cubic Be1 C1 Co2 Mo3 [Fd-3m] by r2SCAN, harmonic -> lowest optical phonon frequency ω_opt(Γ) in r2SCAN (< 0 if imaginary) 117 1/cm, maximum Γ-point phonon frequency ω_max (r²SCAN, no non-analytic term correction) 671 1/cm, r2SCAN frequency of the softest cell-doubling mode (imaginary shown as negative) 92 1/cm, most negative vibrational frequency with the r2SCAN meta-GGA (0 if all frequencies are real) 0 1/cm, phonon cutoff frequency from r2SCAN 672 1/cm, phonon DOS centroid (r2SCAN) 295 1/cm
Nb2ReB2 [P4/mbm] by r2SCAN, harmonic -> lowest optical phonon frequency ω_opt(Γ) in r2SCAN (< 0 if imaginary) 151 1/cm, maximum Γ-point phonon frequency ω_max (r²SCAN, no non-analytic term correction) 586 1/cm, r2SCAN frequency of the softest cell-doubling mode (imaginary shown as negative) 106 1/cm, most negative vibrational frequency with the r2SCAN meta-GGA (0 if all frequencies are real) 0 1/cm, phonon cutoff frequency from r2SCAN 616 1/cm, phonon DOS centroid (r2SCAN) 338 1/cm
orthorhombic Hf1 P2 S6 [Fdd2] by r2SCAN+rVV10, harmonic -> lowest optical phonon frequency ω_opt(Γ) in r2SCAN (< 0 if imaginary) 29 1/cm, maximum Γ-point phonon frequency ω_max (r²SCAN, no non-analytic term correction) 620 1/cm, r2SCAN frequency of the softest cell-doubling mode (imaginary shown as negative) 6 1/cm, most negative vibrational frequency with the r2SCAN meta-GGA (0 if all frequencies are real) 0 1/cm, phonon cutoff frequency from r2SCAN 620 1/cm, phonon DOS centroid (r2SCAN) 271 1/cm
orthorhombic I1 La1 S1 [Pbca] by r2SCAN+rVV10, harmonic -> lowest optical phonon frequency ω_opt(Γ) in r2SCAN (< 0 if imaginary) 27 1/cm, maximum Γ-point phonon frequency ω_max (r²SCAN, no non-analytic term correction) 304 1/cm, r2SCAN frequency of the softest cell-doubling mode (imaginary shown as negative) 15 1/cm, most negative vibrational frequency with the r2SCAN meta-GGA (0 if all frequencies are real) 0 1/cm, phonon cutoff frequency from r2SCAN 321 1/cm, phonon DOS centroid (r2SCAN) 134 1/cm
monoclinic O4 Te1 Zn1 [P2_1/c], element: Te by r2SCAN+rVV10, harmonic -> lowest optical phonon frequency ω_opt(Γ) in r2SCAN (< 0 if imaginary) 108 1/cm, maximum Γ-point phonon frequency ω_max (r²SCAN, no non-analytic term correction) 777 1/cm, r2SCAN frequency of the softest cell-doubling mode (imaginary shown as negative) 72 1/cm, most negative vibrational frequency with the r2SCAN meta-GGA (0 if all frequencies are real) 0 1/cm, phonon cutoff frequency from r2SCAN 791 1/cm, phonon DOS centroid (r2SCAN) 381 1/cm
orthorhombic Ru1 S16 W7 [Amm2] by r2SCAN+rVV10, harmonic -> lowest optical phonon frequency ω_opt(Γ) in r2SCAN (< 0 if imaginary) 24 1/cm, maximum Γ-point phonon frequency ω_max (r²SCAN, no non-analytic term correction) 438 1/cm, r2SCAN frequency of the softest cell-doubling mode (imaginary shown as negative) 17 1/cm, most negative vibrational frequency with the r2SCAN meta-GGA (0 if all frequencies are real) 0 1/cm, phonon cutoff frequency from r2SCAN 439 1/cm, phonon DOS centroid (r2SCAN) 278 1/cm
rhombohedral In1 S2 Sc1 [R-3m] by r2SCAN+rVV10, harmonic -> lowest optical phonon frequency ω_opt(Γ) in r2SCAN (< 0 if imaginary) 45 1/cm, maximum Γ-point phonon frequency ω_max (r²SCAN, no non-analytic term correction) 319 1/cm, r2SCAN frequency of the softest cell-doubling mode (imaginary shown as negative) -30 1/cm, most negative vibrational frequency with the r2SCAN meta-GGA (0 if all frequencies are real) -30 1/cm, phonon cutoff frequency from r2SCAN 368 1/cm
trigonal Al4 Fe3 Mn2 [P-3m1] by r2SCAN, harmonic -> lowest optical phonon frequency ω_opt(Γ) in r2SCAN (< 0 if imaginary) 81 1/cm, maximum Γ-point phonon frequency ω_max (r²SCAN, no non-analytic term correction) 378 1/cm, r2SCAN frequency of the softest cell-doubling mode (imaginary shown as negative) -21 1/cm, most negative vibrational frequency with the r2SCAN meta-GGA (0 if all frequencies are real) -21 1/cm, phonon cutoff frequency from r2SCAN 395 1/cm